olivine-type Mg$_2$GeS$_4$, Ge self-interstitial by r²SCAN with HSE06 band edges (remark: further charges may be stable) → zero phonon line (hole capture at charge 0) 2.12 eV, relaxation energy (hole capture at charge 0) 1.02 eV, emission peak if radiative (hole capture at charge 0) 1.10 eV, emission width at 300 K (hole capture at charge 0) 0.55 eV
Nb$_2$PS$_{10}$ (space group P2$_1$2$_1$2), F substituting for S, 4c site (0.19, 0.72, 0.07) by r²SCAN+rVV10 with HSE06 band edges (remark: further charges may be stable) → zero phonon line (electron capture at charge +1) 1.59 eV, relaxation energy (electron capture at charge +1) 0.49 eV, mean phonon energy (electron capture at charge +1) 22 meV, lower bound on the Huang Rhys factor (electron capture at charge +1) 22.2, classical barrier to nonradiative capture (electron capture at charge +1) 0.63 eV, emission peak if radiative (electron capture at charge +1) 1.10 eV
Sr3B2S6 (space group C2/c), Li on Sr's site, site 4e at 0 0.02 0.25 by r²SCAN with HSE06 band edges → zero phonon line (electron capture at charge 0) 2.47 eV, relaxation energy (electron capture at charge 0) 0.73 eV, mean phonon energy (electron capture at charge 0) 40 meV, lower bound on the Huang Rhys factor (electron capture at charge 0) 18.2, classical barrier to nonradiative capture (electron capture at charge 0) 1.04 eV, emission peak if radiative (electron capture at charge 0) 1.74 eV
Cs$_3$Bi$_2$Br$_9$ perovskite, Mg substituting for Bi by r²SCAN+rVV10 with HSE06 band edges (remark: further charges may be stable) → zero phonon line (electron capture at charge 0) 1.95 eV, relaxation energy (electron capture at charge 0) 1.36 eV, mean phonon energy (electron capture at charge 0) 17 meV, lower bound on the Huang Rhys factor (electron capture at charge 0) 79.0, classical barrier to nonradiative capture (electron capture at charge 0) 0.07 eV
ZnGa2S4 (space group P-42m), N on S's site by r²SCAN with HSE06 band edges → zero phonon line (electron capture at charge 0) 1.84 eV, relaxation energy (electron capture at charge 0) 0.59 eV, mean phonon energy (electron capture at charge 0) 35 meV, lower bound on the Huang Rhys factor (electron capture at charge 0) 16.9, classical barrier to nonradiative capture (electron capture at charge 0) 0.66 eV, emission peak if radiative (electron capture at charge 0) 1.25 eV
niocalite Ca$_7$NbSi$_4$O$_{17}$F, Ca vacancy, Wyckoff site 2a, x = 0, y = 0.12, z = 0 by r²SCAN with HSE06 band edges → zero phonon line (electron capture at charge -1) 3.42 eV, relaxation energy (electron capture at charge -1) 1.35 eV, mean phonon energy (electron capture at charge -1) 73 meV, lower bound on the Huang Rhys factor (electron capture at charge -1) 18.5, classical barrier to nonradiative capture (electron capture at charge -1) 0.79 eV, emission peak if radiative (electron capture at charge -1) 2.07 eV
TmMoO$_4$F (space group C2/m), Cl substituting for O, Wyck. 4i, x/a = 0.26, y/b = 0, z/c = 0.45 by r²SCAN with HSE06 band edges (remark: further charges may be stable) → zero phonon line (hole capture at charge 0) 3.61 eV, relaxation energy (hole capture at charge 0) 1.02 eV, mean phonon energy (hole capture at charge 0) 70 meV, classical barrier to nonradiative capture (hole capture at charge 0) 1.64 eV, emission peak if radiative (hole capture at charge 0) 2.59 eV, emission width at 300 K (hole capture at charge 0) 0.67 eV
Cu2Al2TeS3 (space group C2), Te vacancy by r²SCAN with HSE06 band edges → zero phonon line (hole capture at charge -1) 1.70 eV, relaxation energy (hole capture at charge -1) 0.55 eV, emission peak if radiative (hole capture at charge -1) 1.16 eV, emission width at 300 K (hole capture at charge -1) 0.40 eV
potassium erbium scandium oxide (K$_4$Er$_3$ScO$_8$) (space group R$\bar{3}$m), K-on-Er antisite defect by r²SCAN with HSE06 band edges (remark: further charges may be stable) → zero phonon line (electron capture at charge -1) 3.78 eV, relaxation energy (electron capture at charge -1) 1.16 eV, mean phonon energy (electron capture at charge -1) 44 meV, lower bound on the Huang Rhys factor (electron capture at charge -1) 26.5, classical barrier to nonradiative capture (electron capture at charge -1) 1.48 eV, emission peak if radiative (electron capture at charge -1) 2.62 eV
Pb2B2O5 (space group P1), C on O's site, site 1a at 0.9 0.43 0.41 by r²SCAN with HSE06 band edges (remark: further charges may be stable) → zero phonon line (hole capture at charge +1) 2.03 eV, relaxation energy (hole capture at charge +1) 0.89 eV, mean phonon energy (hole capture at charge +1) 68 meV, emission peak if radiative (hole capture at charge +1) 1.13 eV, emission width at 300 K (hole capture at charge +1) 0.62 eV
zinc beryllium selenide (ZnBe$_3$Se$_4$) (space group P$\bar{4}$3m), Se-on-Zn antisite defect by r²SCAN with HSE06 band edges (remark: further charges may be stable) → zero phonon line (hole capture at charge -2) 2.25 eV, relaxation energy (hole capture at charge -2) 0.79 eV, mean phonon energy (hole capture at charge -2) 24 meV, lower bound on the Huang Rhys factor (hole capture at charge -2) 32.5, classical barrier to nonradiative capture (hole capture at charge -2) 0.66 eV, emission peak if radiative (hole capture at charge -2) 1.45 eV
SrCaP2 (space group P-62m), As on P's site, site 2e at 0 0 0.19 by r²SCAN+rVV10 with HSE06 band edges → zero phonon line (hole capture at charge -1) 0.98 eV, relaxation energy (hole capture at charge -1) 0.56 eV, mean phonon energy (hole capture at charge -1) 38 meV, lower bound on the Huang Rhys factor (hole capture at charge -1) 14.7, classical barrier to nonradiative capture (hole capture at charge -1) 0.08 eV
KMgP$_3$O$_9$ (space group P$\bar{6}$c2), O self-interstitial by r²SCAN with HSE06 band edges (remark: further charges may be stable) → zero phonon line (electron capture at charge -1) 3.24 eV, relaxation energy (electron capture at charge -1) 1.60 eV, mean phonon energy (electron capture at charge -1) 91 meV, lower bound on the Huang Rhys factor (electron capture at charge -1) 17.5, classical barrier to nonradiative capture (electron capture at charge -1) 0.42 eV, emission peak if radiative (electron capture at charge -1) 1.64 eV
V2O5 (space group Cc), interstitial Li by r²SCAN with HSE06 band edges (remark: further charges may be stable) → zero phonon line (hole capture at charge 0) 2.62 eV, relaxation energy (hole capture at charge 0) 0.58 eV, mean phonon energy (hole capture at charge 0) 100 meV, lower bound on the Huang Rhys factor (hole capture at charge 0) 5.8, classical barrier to nonradiative capture (hole capture at charge 0) 1.77 eV, emission peak if radiative (hole capture at charge 0) 2.03 eV
rutile TiO2 (space group P42/mnm), In on Ti's site by HSE (remark: further charges may be stable) → zero phonon line (electron capture at charge 0) 3.14 eV, relaxation energy (electron capture at charge 0) 1.24 eV, mean phonon energy (electron capture at charge 0) 57 meV, lower bound on the Huang Rhys factor (electron capture at charge 0) 21.7, classical barrier to nonradiative capture (electron capture at charge 0) 0.72 eV, emission peak if radiative (electron capture at charge 0) 1.90 eV
Pb3GeO5 (space group P21), F on O's site, site 2a at 0.12 0.69 0.89 by r²SCAN with HSE06 band edges → zero phonon line (hole capture at charge -1) 2.60 eV, relaxation energy (hole capture at charge -1) 0.70 eV, mean phonon energy (hole capture at charge -1) 32 meV, lower bound on the Huang Rhys factor (hole capture at charge -1) 22.2, classical barrier to nonradiative capture (hole capture at charge -1) 1.28 eV, emission peak if radiative (hole capture at charge -1) 1.90 eV